DFT (PBEsol) gives the Ge_Bi defect (14-fold site) in Sr₈Bi₄OF₂ (I4/mmm) (1 in 8) a substitutional energy of 1.74 eV.

HSE06+D3(BJ) predicts that the La_Ta defect in 2H-tantalum(IV) selenide (P6₃/mmc) (1 in 8) has a substitutional energy of 0.14 eV.